First-principles data

cubic bismuth sulfide (Bi5S8) in F-43m, cubic by r²SCAN+rVV10 => unit cell volume 1544 Å³, number of formula units Z 4
monoclinic ordered CuTa0.25Nb0.75O3 in C2, monoclinic by r²SCAN+D3(BJ) => unit cell volume (40 atoms) 532.1 Å³